compound & space group & system & functional & remark & result \\
\hline
BaSrMg2Si2 & P4mm, no. 99 & at T = 600 K & DFT-r2SCAN & - & phonon frequency at 50% of cumulative κ_lat (grain size 100 nm) 53 cm⁻¹; phonon frequency at 90% of cumulative κ_lat (grain size 100 nm) 179 cm⁻¹ \\
BaRhInSn & R3m & - & DFT-r2SCAN & - & per-atom electron population of the occupied Ba(5p) states 6.0; band center ε_5p − EF of occupied Ba states -13.81 eV; per-atom electron population of the occupied Rh(4d) states 8.6; band center ε_4d − EF of occupied Rh states -1.98 eV; per-atom electron population of the occupied In(5s) states 1.3; band center ε_5s − EF of occupied In states -5.43 eV \\
SrLa2MnO6 & C2, no. 5 & - & r2SCAN+U & - & calculated minimum direct band gap 2.73 eV \\
C10H24GaN3 & P-1, no. 2 & - & r2SCAN+rVV10 & - & stiffness matrix element C24 2.4 GPa; stiffness matrix element C25 1.1 GPa; stiffness matrix element C26 -1.4 GPa; stiffness matrix element C34 3.5 GPa; stiffness matrix element C35 0.1 GPa; stiffness matrix element C36 0.2 GPa \\
CuAl2-type AgIn2 & - & (110) plane strained biaxially by -3% & PET-OMAD-S (machine-learned potential) & - & lowest optical phonon frequency at Γ (imaginary shown as negative) 40.87 cm⁻¹ \\
Tb6Ni2Sn & Immm, no. 71 & - & DFT-r2SCAN & - & imaginary part of the interband dielectric function at 3 eV 12; imaginary part of the interband dielectric function at 5 eV 6.2 \\
PN2Cl5 & P1, no. 1 & - & rVV10 & - & lowest optical phonon frequency at Γ (imaginary shown as negative) -50.14 cm⁻¹ \\
Rh5RuAl6 & Cmmm, no. 65 & - & DFT-PBEsol & - & K0 215 GPa \\
Rb6H4S & Cmcm & - & r2SCAN+rVV10 & - & electron DOS effective mass 1.9 m₀; effective conduction band density of states (300 K) 6.4e+19 per cm³; E_CB2 − E_CB1 0.00 eV; hole eff. mass 3.5 m₀; DOS effective mass m*_DOS (holes) 8.2 m₀; NV (300 K) 5.8e+20 per cm³ \\
Y2Te4O11 & C2/c, no. 15 & p-type transport & HSE06 + spin-orbit coupling & - & Seebeck coefficient S at T = 900 K and doping concentration 1e+18 cm⁻³ 776 μV/K; Seebeck coefficient S at T = 900 K and doping concentration 1e+19 cm⁻³ 578 μV/K; Seebeck coefficient S at T = 900 K and doping concentration 1e+20 cm⁻³ 380 μV/K; Seebeck coefficient S at T = 900 K and doping concentration 1e+21 cm⁻³ 186 μV/K \\
HfRh3Si2 & C2/m, no. 12 & - & DFT-r2SCAN & - & resistivity–mean free path product along the worst axis 45.7 ×10⁻¹⁶ Ω m² \\
La2CoGaO6 & R-3, no. 148 & - & r2SCAN+U & - & mean Bader charge on lanthanum atoms 2.15 e; mean Bader charge on cobalt atoms 1.52 e; mean Bader charge on gallium atoms 2.01 e; mean Bader charge on oxygen atoms -1.31 e \\
ordered Zr0.8Ti0.2N & I4/m, no. 87 & - & DFT-r2SCAN & - & average volume of zirconium atoms by Bader partitioning 11.2 Å3; average volume of titanium atoms by Bader partitioning 8.9 Å3; average volume of nitrogen atoms by Bader partitioning 12.5 Å3 \\
4H-SiC & - & P–O defect pair (P_Si–O_i) & DFT-HSE06 & shallow levels aren't counted & most positive stable charge state 1 e; lowest stable charge state q_min -1 e \\
Cu6Zn3Sn3Se4S8 & Cm, no. 8 & vanadium substitutional on Sn, under growth conditions most conducive to the defect, on the 2a site at (0.67, 0, 0.84) & r2SCAN with HSE06 band edges & - & defect formation energy at mid-gap 1.12 eV \\
ordered BeSe0.25S0.75 & I4mm, no. 107 & - & HSE06+BSE & - & BSE refractive index at 589 nm 2.392 \\
Nb(100)/single-layer SnO junction & - & - & r2SCAN+rVV10 with HSE06 band edges & the sheet didn't stay whole; this method failed a lab check: a barrier's change between two contacts, against spectra & electron injection barrier 2.009 eV; hole injection barrier 1.979 eV \\
Be8Ge8BiP15 & P1 & (010) surface & DFT-r2SCAN & may be polar & specific surface energy 1.11 J m-2 \\
La2SiO5 & C2/c, no. 15 & electron transport & HSE06 + spin-orbit coupling & - & Seebeck coefficient S at T = 600 K and doping concentration 1e+18 cm⁻³ -540 μV/K; Seebeck coefficient S at T = 600 K and doping concentration 1e+19 cm⁻³ -343 μV/K; Seebeck coefficient S at T = 600 K and doping concentration 1e+20 cm⁻³ -159 μV/K; Seebeck coefficient S at T = 600 K and doping concentration 1e+21 cm⁻³ -5 μV/K \\
CuNi2Si & I4/mcm, no. 140 & using the PtNi2Si cell parameters & DFT-r2SCAN & - & mean nearest-neighbor separation 2.373 Å; mean bond length between the Cu site and its 12 nearest neighbours 2.589 Å \\
ZrAu2Ga & Fm-3m, no. 225 & (110) surface plane, 11.6 Å thick film & DFT-HSE06 & - & average DOS within approximately ±0.2 eV of the Fermi level 0.416 states/eV per atom \\
stannite Ag2ZnSnS4(110) with a hexagonal ZnS(10-10) [4H polytype] overlayer & - & - & r2SCAN+rVV10 with HSE06 band edges & - & ΔEv (ZnS relative to Ag2ZnSnS4) -0.50 eV; ΔEc (ZnS relative to Ag2ZnSnS4) 1.61 eV \\
Ag4Hg3Sn2Se9 & P1 & - & r2SCAN+rVV10 shifted to the HSE06 gap & - & calculated onset energy in excess of the band gap Eg 0.08 eV; direct absorption onset at α = 10 μm⁻¹ 2.07 eV; α_dir(589 nm) 11 per μm; ideal PCE at 0.5 μm absorber thickness (direct transitions only) 29.2 % \\
RbAgNiF6 & P312, no. 149 & - & r2SCAN+U & - & formation energy from the elements -1.99 eV/atom \\